First-principles data

At the PBE0-1/3 level, GaInB2As4 (space group P1, no. 1) shows a calculated widest gap near the Fermi level of 1.940 eV and a calculated gap between filled and empty levels of 1.940 eV.